Computed values

HSE06 hybrid DFT predicts that Bi4InAl3Rb4H4 [#156] has a unit cell volume (16 atoms) of 465.6 Å³.
DFT (PBEsol) predicts that Pt2YGe [#62] has a unit cell volume of 284.9 Å³ and a number of formula units Z of 4.